Computed values

Ba$_{6}$Bi$_{2}$SbAs in #14
functional: r²SCAN+rVV10
EFG V$_{zz}$ (Bi): -14.8 ×10²¹ V/m²
asymmetry parameter η of the Bi EFG tensor: 0.54
magnitude of the Bi quadrupole coupling constant: 151 MHz
highest nuclear quadrupole resonance frequency of bismuth: 24.6 MHz
EFG V$_{zz}$ (Sb): 8.06 ×10²¹ V/m²
asymmetry parameter η of the Sb EFG tensor: 0.37

TiCrMnAl in #216
functional: r²SCAN
Im ε$_{inter}$ at ħω = 3 eV: 18
Im ε$_{inter}$ at ħω = 5 eV: 7.8